Computed values

Crystal	Symmetry	Case	Functional	Remark	Result
Br5 Ga1 Tl4	No. 139	-	r²SCAN+rVV10 shifted to the HSE06 gap	-	refractive index at long wavelengths 2.25; electronic permittivity 5.07; refractive index at 589 nm 2.41; birefringence at long wavelengths 0.014; birefringence at 589 nm 0.017; onset of direct absorption at 1 per μm 2.57 eV
Si3 Yb1	No. 139	-	r²SCAN	-	formation energy -0.31 eV per atom
In2 Te4 Zn1	No. 121	-	r²SCAN and r²SCAN+rVV10	-	refractive indices for light polarised (across c) 2.956; refractive indices for light polarised (along c) 2.966
ordered Ga0.25Al0.75As	No. 156	neutral Ga_As (site 4 of 4), 32-atom host supercell	r²SCAN	-	mean outward shift of the defect site's first shell of neighbours 0.049 Å; largest shift of a host atom 0.084 Å
In1 Zr3	No. 223	-	PET-OMAD-S (machine-learned potential)	-	lowest optical phonon at the zone centre (negative if imaginary) 81.13 cm⁻¹
Sc2Te3(001) grown on C-type Pr2O3(110)	-	-	r²SCAN+rVV10 with HSE06 band edges	4f levels left out	valence offset (film less substrate) 2.92 eV; conduction offset (film less substrate) -1.80 eV
Na2 O5 Te2	No. 15	Va_Na, 8f position, fractional coordinates 0.17, 0.01, 0.71, synthesis conditions most favouring the defect	r²SCAN with HSE06 band edges	further charges may be stable	formation energy with Fermi level in mid gap 0.41 eV
C5H9NO3	P21/c	-	r²SCAN+rVV10	-	mean Bader basin volume (C) 6.9 Å³; mean Bader basin volume (H) 5.4 Å³; mean Bader basin volume (O) 15.5 Å³; mean Bader basin volume (N) 13.5 Å³
C1 S2	No. 136	-	HSE06+D3	-	electron effective mass 1.54 electron masses
Al5 Cu5 Sr2	No. 38	-	r²SCAN	-	elastic constant (C11) 148 GPa; elastic constant (C12) 30.7 GPa; elastic constant (C13) 62.2 GPa; elastic constant (C22) 127 GPa; elastic constant (C23) 50.8 GPa; elastic constant (C33) 116 GPa
Ba2 O6 Ru1 Sc1	No. 225	-	r²SCAN and HSE06	-	strongest infrared line 258 cm-1; strongest infrared line's intensity 8478 km/mol; total infrared intensity 15488 km/mol; highest polar longitudinal frequency 717 cm-1
Co2 F7 La1	No. 19	-	r²SCAN+U	-	magnetic moment 0.00 μB per atom